Simulation summary

Crystal	Symmetry	Theory	Result
tetragonal V4Cr3Ir	#123	r2SCAN	shear modulus G 107 GPa; Young's modulus E 263 GPa; Poisson ratio 0.23; ρ 8.85 g/cm³; K 163 GPa; universal elastic anisotropy (AU) 0.33
tetragonal ordered Mg0.2Cd0.8O	#82	r2SCAN	shear modulus G 21 GPa; Young's modulus E 60 GPa